r2SCAN meta-GGA run on Sc4Ti15WN20 (P4/m) finished: cell volume per atom = 10 Å^3/atom
r2SCAN meta-GGA run on RhAu3Sn6 (P21/c) finished: computed band gap Eg = 0.0 eV